Computed values

HSE06 hybrid DFT gives the point defect N_B in hexagonal Mg3BN3 a (2+/1+) double donor level above the valence band of 0.50 eV, a (2+/1+) double donor level below the conduction band of 2.04 eV, a (1+/0) donor level above the valence band of 0.50 eV, a donor ionization energy (1+/0) of 2.04 eV, an acceptor ionization energy (0/1-) of 2.41 eV and a (0/1-) acceptor level below the conduction band of 0.12 eV.

r²SCAN with HSE06 band edges predicts that Zn on Ag's site in AgZn2GaO4 [I-42m] (remark: further charges may be stable) has a (1+/0) donor level above the valence band of 1.62 eV and a donor ionization energy (1+/0) of 0.03 eV.